First-principles data

Q: What does PET-OMAD-S (machine-learned potential) give for InSn (C2/m) (remark: doubtful)?
A: The cell volume V is 103.8 Å³, the number of atoms in the cell is 4 and the volume per atom is 25.96 Å³.